Calculated properties

Compound, Symmetry, System, Method, Remark, Result
HfTeHI, R3m, "sheet, 2 layers", rVV10, -, cleavage energy Ecl 0.48 J/m2
Sn4Cu3MgCa2, "C222, No. 21", -, HISS, -, D(E) averaged from about 0.4 eV below to about 0.4 eV above EF 0.300 states/eV per atom
Co5Mn2V, "I4/mmm, No. 139", -, r2SCAN, -, interband ε2 at 3 eV 20; interband ε2 at 5 eV 6.4
ordered HgSe0.75S0.25, "Amm2, No. 38", -, PBEsol, -, mean atomic volume 29.4 Å3/atom
ZnPdSr, "Pnma, No. 62", -, r2SCAN, -, interband ε2 at 0.5 eV 44; interband ε2 at 0.75 eV 35; interband ε2 at 1 eV 26; interband ε2 at 1.25 eV 21; interband ε2 at 1.5 eV 19; interband ε2 at 2 eV 17
3R-MoTe2, -, conduction electrons, HSE06 + SOC, -, thermoelectric power (TEP) at 600 K with doping of 1e+18 per cubic centimetre -696 uV/K; thermoelectric power (TEP) at 600 K with doping of 1e+19 per cubic centimetre -498 uV/K; thermoelectric power (TEP) at 600 K with doping of 1e+20 per cubic centimetre -305 uV/K; thermoelectric power (TEP) at 600 K with doping of 1e+21 per cubic centimetre -133 uV/K
Ag2CuCa6, "Immm, No. 71", -, r2SCAN, -, bulk resistivity times mean free path along the axis where the product is largest 25.9 ×10⁻¹⁶ Ω m²
Ti2CaO5, "Pbam, No. 55", "(100) facet, terminated by 2 O, with Ca and TiO2 beneath, from the bulk band edges", r2SCAN, -, surface IP 7.33 eV
periclase (MgO), -, Co_i defect, r2SCAN with HSE06 band edges, further charges may be stable, unpaired-spin count for q = +3 4; unpaired-spin count for q = +2 3; unpaired-spin count for q = +1 2; unpaired-spin count for q = 0 1; unpaired-spin count for q = -1 0.00
Ta3O7F, "Cmmm, No. 65", -, r2SCAN + SOC, -, valence-band spin splitting Δv 0.00 meV; spin-splitting coefficient αVB 0.00 eV Å; CB spin splitting 0.00 meV; conduction-band spin-splitting coefficient α 0.00 eV Å
Zn5Au, "P21/m, No. 11", "(010) facet, 12.0 Å film", HSE12s, doubtful, D(E) averaged from about 0.2 eV below to about 0.2 eV above EF 0.232 states/eV per atom
PdTa3, "Cmmm, No. 65", -, r2SCAN, "metallic, and in good metals electrons carry most of the heat", electron thermal conductivity ke at 300 K (WF law) 30 W/(m·K); B/G ratio 3.52; longitudinal sound velocity 4.26 km/s; shear-wave speed cs 1.93 km/s; average speed of sound 2.18 km/s; Debye temperature (ΘD) 252 K; minimum lattice thermal conductivity 0.68 W/(m·K)